At the r²SCAN + spin-orbit coupling level, conduction electrons in BaTe2 [Pnma, No. 62] (remark: The undoped crystal's own electrons and holes change the coefficient by 10 μV/K or more up to 10¹⁸ per cm³ at 600 K and up to 10¹⁹ at 900 K, and the second set's often at heavier doping and lower temperature too. Those values hang on the gap, and on giving electrons and holes the same relaxation time. r2SCAN usually makes a gap too narrow. HSE06 gives these bands a gap of 0.76 eV) shows a thermopower S with 1e+18 carriers/cm³ at 900 K of -147 μV K⁻¹, a thermopower S with 1e+19 carriers/cm³ at 900 K of -289 μV K⁻¹, a thermopower S with 1e+20 carriers/cm³ at 900 K of -247 μV K⁻¹ and a thermopower S with 1e+21 carriers/cm³ at 900 K of -80 μV K⁻¹. According to DFT (r2SCAN), Co3Ni [Pmm2, No. 25] has a m(Ni) of 0.78 Bohr magnetons.